DFT results

At the r2SCAN+rVV10 level, Y6C2N (space group #12) shows a unit cell volume of 398.5 Å³ and a number of formula units Z of 2.

At the TPSS level, Cr (space group Im-3m) shows a unit cell volume (2 atoms) of 22.35 Å³ and a volume per atom of 11.18 Å³.

According to rVV10, AsP3 (space group Pm) has a cell volume (Z = 1) of 83.74 Å³.

According to PET-OMAD-S+D3(BJ) (machine-learned potential), Te2AsPS (space group #12) has a unit cell volume (20 atoms) of 443.5 Å³.